Computed values

the lanthanum palladium platinum germanide La3Pd2Pt2Ge4 [Immm] was studied in r2SCAN meta-GGA, where its density of states at the Fermi energy equals 0.61 per eV per atom.